Calculated properties

## trigonal Ru2SiGe3 [P3m1, #156]
PET-OMat-S (machine-learned potential) results
cell volume V: 103.5 Å³
number of formula units Z: 1

## Ba2Cd3Al [Cm]
r²SCAN+rVV10 results
unit-cell volume: 363.0 Å³
number of formula units Z: 2
volume per atom: 30.25 Å³

## SrFe12O19 [P63/mmc]
r²SCAN+U results
unit-cell volume: 695.0 Å³
number of atoms in the cell: 64

## orthorhombic Zn2CdHgSe4 [Pmm2, #25]
r2SCAN results
unit cell volume: 206.4 Å³
number of formula units Z: 1

## tetragonal Al2BiLaO6 [P42/mcm, #132]
PBE results
cell volume V (Z = 2): 222.4 Å³
volume per atom: 11.12 Å³

## orthorhombic AgCdAu6 [Cmmm, #65]
HSE06 results
conventional cell volume: 285.6 Å³
number of atoms in the cell: 16

## trigonal ZnMg5Te6 [P-31m, #162]
SG4 results
volume of the conventional unit cell: 300.7 Å³
number of formula units Z: 1
volume per atom: 25.06 Å³

## monoclinic Sc2YGe6SbTe12 [C2/m, #12]
r²SCAN+rVV10 results
cell volume V (44 atoms): 1309 Å³

## DyAgTe2 [P-421m]
r²SCAN+rVV10 results
unit-cell volume: 232.2 Å³
number of atoms in the cell: 8
volume per atom: 29.03 Å³

## triclinic W2CuBiO8 [P-1, #2]
r2SCAN results
volume of the conventional unit cell (Z = 1): 159.8 Å³

## monoclinic PtSn2S6 [C2/m, #12]
SevenNet-l3i5+D3(BJ) (machine-learned potential) results
cell volume V (18 atoms): 372.8 Å³

## orthorhombic TlIn3Pt4 [Fmmm, #69]
r2SCAN results
cell volume (32 atoms): 580.1 Å³
volume per atom: 18.13 Å³

## monoclinic Ga2AlInAsPSb2 [Cm, #8]
SevenNet-l3i5 (machine-learned potential) results
cell volume V (16 atoms): 434.2 Å³

## rhombohedral GaPt3O8 [R-3m, #166]
r²SCAN+rVV10 results
unit-cell volume (hexagonal axes, 36 atoms): 416.2 Å³

## trigonal Cu2Mg2Ba3Sb4 [P-3m1, #164]
PBE0 results
volume of the unit cell (11 atoms): 335.6 Å³
volume per atom: 30.51 Å³

## orthorhombic Ca2BeO3 [Imm2, #44]
PBEsol results
cell volume: 135.9 Å³
number of atoms in the cell: 12

## tetragonal Y2O3 [P-421c, #114]
r2SCAN results
unit cell volume: 356.4 Å³
number of formula units Z: 4
volume per atom: 17.82 Å³

## orthorhombic AlPtY [Pnma, #62]
PBEsol results
volume of the unit cell (12 atoms): 230.3 Å³

## rhombohedral Ga2SeS [R3m, #160]
LDA results
unit-cell volume (hexagonal axes): 264.9 Å³
number of formula units Z: 3

## tetragonal Sn4PdPt [P4/mmm, #123]
HISS results
unit cell volume (Z = 1): 134.1 Å³

## monoclinic benzene (C6H6) [P21/c, #14]
PET-OMat-S+D3(BJ) (machine-learned potential) results
cell volume (24 atoms): 222.1 Å³

## cubic SnTiBa2O6 [Fm-3m, #225]
HISS results
volume of the conventional unit cell: 523.0 Å³
number of formula units Z: 4

## tetragonal Zr2Sn2O [P4/mmm, #123]
SevenNet-0 (machine-learned potential) results
unit-cell volume: 95.98 Å³
number of formula units Z: 1

## titanite-type CaGe2O5 [C2/c]
r2SCAN results
cell volume V: 364.7 Å³
number of formula units Z: 4
volume per atom: 11.40 Å³